First-principles data

Crystal, Symmetry, System, Functional, Remark, Surface energy σ [J m⁻²], experiment
monoclinic Hg3Cd4Te6I2, Cm, (310)-oriented surface, r²SCAN+rVV10, -, 0.28, -
hexagonal CaAg2Zn3, P6/mmm, (10-10)-oriented surface, DFT (r2SCAN), -, 0.94, -
CrB-type ZrPt, -, (131)-oriented surface, r²SCAN+rVV10, -, 2.22, -
monoclinic Na2NbO2(AsO4), C2/c, "(110)-oriented surface, terminated by 2 O over Na", DFT (r2SCAN), -, 0.59, -
α-cristobalite SiO2, P41212, (112) surface, DFT (r2SCAN), -, 1.71, SiO2 (phase not stated): mean surface energy 0.287 J/m² (surface free energy in vacuo)
Pr3GaGe3, Imm2, (112) surface, DFT (r2SCAN), -, 0.88, -
orthorhombic Ta24Os5Au3, C222, (021)-oriented surface, DFT (r2SCAN), -, 3.01, -
orthorhombic Ti2ZnO, Cmcm, "(110)-oriented surface, 8.7 Å thick layer", hybrid DFT (HSE06), doubtful: it includes the strain energy of another functional's geometry, 1.76, -